First-principles data

* CoAg2SnSe4 (I-4): PBEsol (remark: not the ground state) volume of the conventional unit cell (16 atoms) 396.1 Å³
* VS (Pnma): PET-MAD-S 1.6 (machine-learned potential) volume of the conventional unit cell 109.3 Å³, number of formula units Z 4
* SrZnB₂O₅ (Ima2): PBE unit-cell volume (36 atoms) 439.6 Å³
* Pb₃S₂Br₂ (C2/m): mBEEF cell volume 471.5 Å³, number of formula units Z 2